Simulation summary

SOGGA gives tetragonal WAl4 (space group I4/m) a conventional cell volume (Z = 2) of 150.4 Å³ and a volume per atom of 15.04 Å³.
PET-MAD-S 1.6 (machine-learned potential) predicts that tetragonal Ba2SrAu (space group P4/mmm) has a unit cell volume (4 atoms) of 178.8 Å³ and a volume per atom of 44.70 Å³.
r2SCAN gives defect chalcopyrite mercury gallium selenide a conventional cell volume of 366.0 Å³, a number of atoms in the cell of 14 and a volume per atom of 26.14 Å³.
PBEsol gives rhombohedral NiCuF6 (space group R-3) a unit cell volume (hexagonal axes) of 264.9 Å³ and a number of formula units Z of 3.
HSE06 predicts that monoclinic NbS2Cl2 (space group C2/m) (remark: it relaxed far from the starting structure) has a cell volume V (Z = 4) of 524.2 Å³ and a volume per atom of 26.21 Å³.
r²SCAN+rVV10 gives tetragonal K5Cl4F (space group I4/mmm) a volume of the conventional unit cell (Z = 2) of 565.8 Å³ and a volume per atom of 28.29 Å³.
LDA gives Ga3AlP4 (space group P-4m2) a cell volume V of 160.6 Å³ and a number of formula units Z of 1.
PET-OMat-S (machine-learned potential) gives fluorite-type nickel disilicide a conventional cell volume of 160.1 Å³ and a number of formula units Z of 4.
MACE-MPA-0 (machine-learned potential) predicts that tetragonal ZrSiS (zirconium silicon sulfide) (space group P4/nmm) has a unit cell volume (Z = 2) of 100.9 Å³ and a volume per atom of 16.81 Å³.
r²SCAN+rVV10 predicts that KNaB2S4 (space group C2) has a unit cell volume (16 atoms) of 323.7 Å³.
Stillinger-Weber (force field) predicts that Hg4Se2STe (space group Pm) has a conventional cell volume of 228.7 Å³, a number of formula units Z of 1 and a volume per atom of 28.59 Å³.
PBEsol predicts that rhombohedral TlBiSTe (space group R3m) has a unit-cell volume (hexagonal axes, 12 atoms) of 357.9 Å³.
r²SCAN+rVV10 gives triclinic C16H24N6O22 (space group P-1) a unit-cell volume of 583.4 Å³, a number of atoms in the cell of 68 and a volume per atom of 8.580 Å³.
r2SCAN predicts that hexagonal Tl2Te (thallium(I) telluride) (space group P6_3/mmc) has a cell volume (6 atoms) of 223.1 Å³.
PET-OMat-S (machine-learned potential) gives tetragonal TiSi2C3 (space group I-4m2) a conventional cell volume (12 atoms) of 137.3 Å³ and a volume per atom of 11.44 Å³.
r2SCAN predicts that monoclinic RbAgPO4 (space group P2/c) has a volume of the unit cell (Z = 2) of 243.5 Å³ and a volume per atom of 17.39 Å³.
SevenNet-0 (machine-learned potential) gives rock-salt lithium chloride a unit-cell volume (8 atoms) of 135.5 Å³ and a volume per atom of 16.94 Å³.
PET-MAD-S 1.6 (machine-learned potential) predicts that Pb5GeSe3S3 (space group P4/mmm) has a volume of the unit cell (12 atoms) of 326.2 Å³.
r²SCAN+rVV10 gives TlBiHg2Br8 (space group P-1) a unit cell volume of 404.9 Å³ and a number of formula units Z of 1.
r²SCAN+rVV10 predicts that orthorhombic BeSnF4 (space group Pbcn) has a unit cell volume (24 atoms) of 303.1 Å³.
r2SCAN gives Pd7Ir (space group Fm-3m) a volume of the unit cell (Z = 4) of 472.7 Å³.
PBEsol gives BaCuYSe3 (space group P21/m) a unit cell volume of 311.8 Å³, a number of atoms in the cell of 12 and a volume per atom of 25.99 Å³.
PBE gives zinc-blende cadmium telluride (space group F-43m) a unit cell volume (Z = 4) of 291.4 Å³ and a volume per atom of 36.42 Å³.
PBE predicts that ullmannite-type NiSbSe has a cell volume of 230.6 Å³, a number of atoms in the cell of 12 and a volume per atom of 19.22 Å³.